MnFePdNi5 in Pmm2 by PET-OMat-S (machine-learned potential) => conventional cell volume (8 atoms) 94.45 Å³
IrCu in Cmmm, no. 65 by DFT (LDA) => conventional cell volume (Z = 2) 51.98 Å³
Lu2In2Se5S in Cm, no. 8 by r²SCAN+D3(BJ) => conventional cell volume 546.0 Å³, number of atoms in the cell 20, volume per atom 27.30 Å³
rock-salt SnSe in Fm-3m, no. 225 by DFT-r2SCAN => conventional cell volume (8 atoms) 217.6 Å³
Ag2HgSiS4 in I-42m, no. 121 by r²SCAN+D3(BJ)-ATM+SOC => conventional cell volume 352.6 Å³, number of atoms in the cell 16
HfVO3 in Cmcm by r²SCAN+U => conventional cell volume 225.6 Å³, number of atoms in the cell 20
Mo2Fe3Co in P63/mmc, no. 194 by MACE-MPA-0 (machine-learned potential) => conventional cell volume 147.0 Å³, number of atoms in the cell 12, volume per atom 12.25 Å³
LiNi2MnO4 in P1, no. 1 by r²SCAN+U => conventional cell volume (16 atoms) 145.4 Å³
Mo3Rh4 in Immm, no. 71 by DFT-r2SCAN => conventional cell volume (14 atoms) 201.6 Å³
face-centered tetragonal In by DFT-PBEsol => conventional cell volume (2 atoms) 51.24 Å³
ZnHfN2 in R-3m, no. 166 by r²SCANh => conventional cell volume (hexagonal axes) 132.3 Å³, number of formula units Z 3
Pt2AgAu in P2/m, no. 10 by PET-MAD-S 1.6 (machine-learned potential) => conventional cell volume (4 atoms) 64.74 Å³